Mo₂SnC (P6̄m2)
functional: HSE06
unit cell volume: 56.90 Å³
number of formula units Z: 1
volume per atom: 14.22 Å³

HfZrO4 (Pmn21)
functional: PET-OMat-S (machine-learned potential)
unit cell volume: 154.7 Å³
number of atoms in the cell: 12
volume per atom: 12.89 Å³